Computed values

r²SCAN+U run on MnFe(PO4)2 (Pmn2_1, orthorhombic) finished: elastic constant C44 = 51.6 GPa, elastic constant C55 = 31.7 GPa, elastic constant C66 = 29.3 GPa
r²SCAN+rVV10 run on BaYSe2F (P4/mmm, tetragonal) finished: elastic constant C11 = 131 GPa, elastic constant C12 = 30.5 GPa, elastic constant C13 = 17.6 GPa, elastic constant C33 = 162 GPa, elastic constant C44 = 21.1 GPa, elastic constant C66 = 31.7 GPa